When Rb2(NO2)I in Cm is calculated with DD-r²SCANH with spin-orbit coupling, the excess of the least direct gap over the band gap by DD-r2SCANH is 0.10 eV.
When K2Al2As2O7 in R-3m is calculated with DD-r²SCANH with spin-orbit coupling, the excess of the least direct gap over the band gap by DD-r2SCANH is 0.06 eV.
We ran DD-r²SCANH on (CNCl)$_4$(CCl$_4$) in P$\bar{4}$, #81 and found that its excess of the least direct gap over the band gap by DD-r2SCANH is 0.00 eV.
When CsBOS in R3m is calculated with DD-r²SCANH with spin-orbit coupling, the excess of the least direct gap over the band gap by DD-r2SCANH is 0.27 eV.
We ran DD-r²SCANH with spin-orbit coupling on CaGa2N2 in P63/mmc and found that its excess of the least direct gap over the band gap by DD-r2SCANH is 0.00 eV.
When Rb$_2$Sr(O$_2$)$_2$ in Ibam, #72 is calculated with DD-r²SCANH with spin-orbit coupling, the excess of the least direct gap over the band gap by DD-r2SCANH is 0.14 eV.
We ran DD-r²SCANH with spin-orbit coupling on CsPaSe$_3$ in Pm$\bar{3}$m, #221 and found that its excess of the least direct gap over the band gap by DD-r2SCANH is 0.00 eV.
When KB$_3$O$_5$ in Cc, #9 is calculated with DD-r²SCANH, the excess of the least direct gap over the band gap by DD-r2SCANH is 0.00 eV.
When Sr$_2$Sc$_2$(B$_2$O$_5$)(BO$_3$)$_2$ in P$\bar{1}$, #2 is calculated with DD-r²SCANH with spin-orbit coupling, the excess of the least direct gap over the band gap by DD-r2SCANH is 0.03 eV.
When Pb$_5$Bi$_2$O$_4$F$_8$ in I4/mmm, #139 is calculated with DD-r²SCANH with spin-orbit coupling, the excess of the least direct gap over the band gap by DD-r2SCANH is 0.11 eV.
We ran DD-r²SCANH on hydrophilite (CaCl$_2$) and found that its excess of the least direct gap over the band gap by DD-r2SCANH is 0.00 eV.
When BaMgSiO$_4$ in P6$_3$, #173 is calculated with DD-r²SCANH with spin-orbit coupling, the excess of the least direct gap over the band gap by DD-r2SCANH is 0.16 eV.
When MgGa2N2 in P63/mmc is calculated with DD-r²SCANH with spin-orbit coupling, the excess of the least direct gap over the band gap by DD-r2SCANH is 0.21 eV.
When Ba$_2$LaBiO$_6$ in Fm$\bar{3}$m, #225 is calculated with DD-r²SCANH with spin-orbit coupling, the excess of the least direct gap over the band gap by DD-r2SCANH is 0.43 eV.
When ScOCl in Pmmn is calculated with DD-r²SCANH, the excess of the least direct gap over the band gap by DD-r2SCANH is 0.00 eV.
When PbTeO$_3$ in R3c, #161 is calculated with DD-r²SCANH with spin-orbit coupling, the excess of the least direct gap over the band gap by DD-r2SCANH is 0.00 eV.
When scheelite-type HfSiO4 in I41/a is calculated with DD-r²SCANH with spin-orbit coupling, the excess of the least direct gap over the band gap by DD-r2SCANH is 0.15 eV.
When LiYSe2 in R-3m is calculated with DD-r²SCANH with spin-orbit coupling, the excess of the least direct gap over the band gap by DD-r2SCANH is 1.28 eV.
We ran DD-r²SCANH with spin-orbit coupling on CaGe$_2$Cl$_4$ in P$\bar{3}$m1, #164 and found that its excess of the least direct gap over the band gap by DD-r2SCANH is 0.00 eV.
We ran DD-r²SCANH on inverse spinel Mg$_2$TiO$_4$ in Imma, #74 and found that its excess of the least direct gap over the band gap by DD-r2SCANH is 0.04 eV.
When KNbCl6 in F-43m is calculated with DD-r²SCANH with spin-orbit coupling, the excess of the least direct gap over the band gap by DD-r2SCANH is 0.00 eV.
When Hg(OH)F in Pmn21 is calculated with DD-r²SCANH with spin-orbit coupling, the excess of the least direct gap over the band gap by DD-r2SCANH is 0.00 eV.
When Cs$_2$NiSe$_4$ in C2/m, #12 is calculated with DD-r²SCANH with spin-orbit coupling, the excess of the least direct gap over the band gap by DD-r2SCANH is 0.13 eV.
When GaSbO$_3$ in Pc, #7 is calculated with DD-r²SCANH with spin-orbit coupling, the excess of the least direct gap over the band gap by DD-r2SCANH is 0.00 eV.